DFT results

crystal	symmetry	theory	result
CaSnTe2	P4/mmm	PET-MAD-S 1.6 (machine-learned potential)	cell volume (Z = 1) 129.4 Å³
LiScS2	P-3m1	DFT (LDA)	cell volume 67.33 Å³; number of atoms in the cell 4
Fr2SrNb2O7	C2/m	DFT (r2SCAN)	cell volume (Z = 2) 410.2 Å³; volume per atom 17.09 Å³
Li2RhGa	F-43m	rSCAN	cell volume 210.5 Å³; number of formula units Z 4